compound	space group	theory	result
BaAu6Al	R-3m	r2SCAN	reflectivity at 450 nm 55 %; reflectivity at 550 nm 63 %; reflectivity at 633 nm 61 %; reflectivity at 650 nm 61 %
BaCu$_3$Ge$_2$ (barium copper germanide)	C2/m	r2SCAN	reflectivity at 450 nm 45 %; reflectivity at 550 nm 51 %; reflectivity at 633 nm 53 %; reflectivity at 650 nm 54 %
W-Ni-Al compound WNi$_9$Al$_2$	P4/mmm	r2SCAN	reflectivity at 450 nm 60 %; reflectivity at 550 nm 62 %; reflectivity at 633 nm 64 %; reflectivity at 650 nm 64 %
Pd-Cu compound PdCu$_5$	Amm2	r2SCAN	reflectivity at 450 nm 59 %; reflectivity at 550 nm 64 %; reflectivity at 633 nm 68 %; reflectivity at 650 nm 68 %
CoIn	P6/mmm	r2SCAN	reflectivity at 450 nm 52 %; reflectivity at 550 nm 56 %; reflectivity at 633 nm 55 %; reflectivity at 650 nm 55 %
Ni-Pt compound NiPt	Pmmn	r2SCAN	reflectivity at 450 nm 67 %; reflectivity at 550 nm 71 %; reflectivity at 633 nm 71 %; reflectivity at 650 nm 71 %
YNb$_2$N$_4$ (yttrium niobium nitride)	Cmcm	r2SCAN	reflectivity at 450 nm 35 %; reflectivity at 550 nm 37 %; reflectivity at 633 nm 33 %; reflectivity at 650 nm 32 %
BaAlF6	R-3m	r2SCAN	reflectivity at 550 nm 1 %
Rh-Pt-Cu compound RhPt$_3$Cu$_2$	P4/mmm	r2SCAN	reflectivity at 450 nm 64 %; reflectivity at 550 nm 67 %; reflectivity at 633 nm 71 %; reflectivity at 650 nm 71 %
Ti$_3$Ru$_5$P$_4$ (titanium ruthenium phosphide)	Pm	r2SCAN	reflectivity at 450 nm 54 %; reflectivity at 550 nm 56 %; reflectivity at 633 nm 56 %; reflectivity at 650 nm 56 %
Rh-Pd-In compound Rh$_2$PdIn$_4$	I4/mmm	r2SCAN	reflectivity at 450 nm 42 %; reflectivity at 550 nm 43 %; reflectivity at 633 nm 43 %; reflectivity at 650 nm 45 %
Pr-Tl compound Pr$_3$Tl	Pm-3m	r2SCAN	reflectivity at 450 nm 51 %; reflectivity at 550 nm 64 %; reflectivity at 633 nm 66 %; reflectivity at 650 nm 65 %
Hf-Zr-Zn compound HfZr$_3$Zn$_4$	P4/mmm	r2SCAN	reflectivity at 450 nm 53 %; reflectivity at 550 nm 57 %; reflectivity at 633 nm 55 %; reflectivity at 650 nm 54 %
Zr$_4$Pt$_2$O (zirconium platinum oxide)	Fd-3m	r2SCAN	reflectivity at 450 nm 46 %; reflectivity at 550 nm 44 %; reflectivity at 633 nm 50 %; reflectivity at 650 nm 49 %
SrV$_2$As$_2$ (strontium vanadium arsenide)	I4/mmm	r2SCAN	reflectivity at 450 nm 38 %; reflectivity at 550 nm 31 %; reflectivity at 633 nm 39 %; reflectivity at 650 nm 39 %
Y4CoAg3	P4/mmm	r2SCAN	reflectivity at 450 nm 39 %; reflectivity at 550 nm 40 %; reflectivity at 633 nm 43 %; reflectivity at 650 nm 44 %
Sc$_3$RhC$_4$ (scandium rhodium carbide)	C2/m	r2SCAN	reflectivity at 450 nm 40 %; reflectivity at 550 nm 46 %; reflectivity at 633 nm 43 %; reflectivity at 650 nm 42 %
ScCoPdAl	F-43m	r2SCAN	reflectivity at 450 nm 39 %; reflectivity at 550 nm 53 %; reflectivity at 633 nm 50 %; reflectivity at 650 nm 51 %
FeIrPt₂ intermetallic	Cmmm, no. 65	r2SCAN	reflectivity at 450 nm 66 %; reflectivity at 550 nm 67 %; reflectivity at 633 nm 68 %; reflectivity at 650 nm 68 %
Sr-Ni-Bi compound SrNi$_4$Bi$_{12}$	Im-3	r²SCAN+rVV10	reflectivity at 450 nm 60 %; reflectivity at 550 nm 61 %; reflectivity at 633 nm 64 %; reflectivity at 650 nm 64 %
LaPdGa3	I4mm	r2SCAN	reflectivity at 450 nm 50 %; reflectivity at 550 nm 58 %; reflectivity at 633 nm 59 %; reflectivity at 650 nm 60 %
Rb$_3$Be$_2$F$_8$ (rubidium beryllium fluoride)	R-3m	r2SCAN	reflectivity at 450 nm 2 %; reflectivity at 550 nm 4 %; reflectivity at 633 nm 4 %; reflectivity at 650 nm 3 %
AgAuTa$_2$S$_4$ (silver gold tantalum sulfide)	P-3m1	r2SCAN	reflectivity at 450 nm 25 %; reflectivity at 550 nm 42 %; reflectivity at 633 nm 41 %; reflectivity at 650 nm 40 %
Mg-Au-Sn compound Mg$_8$Au$_3$Sn$_2$	Cmmm	r2SCAN	reflectivity at 450 nm 58 %; reflectivity at 550 nm 50 %; reflectivity at 633 nm 55 %; reflectivity at 650 nm 57 %
Mg-Cu-Ga compound Mg$_3$CuGa$_{12}$	P4/mmm	r2SCAN	reflectivity at 450 nm 86 %; reflectivity at 550 nm 86 %; reflectivity at 633 nm 89 %; reflectivity at 650 nm 90 %
Ti-Ni-Al compound Ti$_2$NiAl	P4/mmm	r2SCAN	reflectivity at 450 nm 52 %; reflectivity at 550 nm 55 %; reflectivity at 633 nm 53 %; reflectivity at 650 nm 52 %
Sc4C2BiS	P-6m2	r2SCAN	reflectivity at 450 nm 41 %; reflectivity at 550 nm 43 %; reflectivity at 633 nm 43 %; reflectivity at 650 nm 42 %
Sr-Pd-In compound SrPd$_2$In	R-3m	r2SCAN	reflectivity at 450 nm 46 %; reflectivity at 550 nm 53 %; reflectivity at 633 nm 51 %; reflectivity at 650 nm 50 %
Sr2Ga5Ge	Cmcm	r2SCAN	reflectivity at 450 nm 60 %; reflectivity at 550 nm 56 %; reflectivity at 633 nm 55 %; reflectivity at 650 nm 55 %
SrCu$_4$P$_2$ (strontium copper phosphide)	P4$_2$/mnm	r2SCAN	reflectivity at 450 nm 42 %; reflectivity at 550 nm 48 %; reflectivity at 633 nm 47 %; reflectivity at 650 nm 46 %
Pd$_6$Au$_2$Si (palladium gold silicide)	Amm2	r2SCAN	reflectivity at 450 nm 55 %; reflectivity at 550 nm 58 %; reflectivity at 633 nm 62 %; reflectivity at 650 nm 62 %
CsRb2Ag2Cl7	I4/mmm	r²SCAN+rVV10	reflectivity at 450 nm 1 %; reflectivity at 550 nm 4 %; reflectivity at 633 nm 19 %; reflectivity at 650 nm 25 %